DFT results

tetragonal BaLaTi2O5 (#123) by vdW-DF3-opt2 => unit cell volume 121.2 Å³, number of atoms in the cell 9, volume per atom 13.46 Å³
rhombohedral octalithium plumbate (#148) by PET-MAD-S 1.6+D3(BJ) (machine-learned potential) => unit cell volume (hexagonal axes, Z = 3) 403.2 Å³
Li3Ga (Fm-3m) by PBEsol => unit cell volume 248.0 Å³, number of atoms in the cell 16, volume per atom 15.50 Å³
CuMgNi3O5 (C2/m) by r2SCAN+rVV10 => unit cell volume (40 atoms) 366.8 Å³
rhombohedral BaGeTe2 (#166) by PET-MAD-S 1.6 (machine-learned potential) => unit cell volume (hexagonal axes) 419.4 Å³, number of formula units Z 3
fct CoPt by PBEsol => unit cell volume 25.84 Å³, number of formula units Z 1
cubic MgRhSb (#216) by r2SCAN => unit cell volume 238.4 Å³, number of atoms in the cell 12
orthorhombic TiAg3 (#44) by EAM (force field) => unit cell volume (Z = 2) 139.0 Å³
Ca3Sr3As4P2 (P-62m) by PBEsol => unit cell volume 322.3 Å³, number of formula units Z 1
tetragonal Pd2NiPtGe2 (#115) by SG4 => unit cell volume 86.30 Å³, number of atoms in the cell 6
monoclinic La3Y2Ta2O12 (#8) by r2SCAN+D3(BJ)-ATM => unit cell volume (Z = 2) 554.1 Å³
CrVO4-type InPO4 (Cmcm) by r2SCAN => unit cell volume 291.8 Å³, number of atoms in the cell 24